Computed values

At the Boltzmann equation in r²SCAN+rVV10 level, chalcopyrite magnesium silicon arsenide shows a coherence fraction κ_C/(κ_P + κ_C) at room temperature in vdW-corrected r2SCAN of 0.67 %, a highest-to-lowest directional ratio of lattice thermal conductivity κ_l at room temperature obtained by solving the BTE with r2SCAN force constants of 1.01, a lattice thermal conductivity along the least conductive direction at room temperature (BTE, r2SCAN) of 19.67 W/mK, a mean relative phonon linewidth at room temperature (dispersion-corrected r2SCAN) of 0.5 % and an average lattice thermal conductivity at room temperature from the Boltzmann transport equation with r2SCAN of 19.72 W/mK.